Calculated properties

Compound	Symmetry	Theory	Unit cell volume [Å³]	Number of formula units Z	Volume per atom [Å³]
MgCo2O4	Fd-3m	r²SCAN	527.5	8	9.420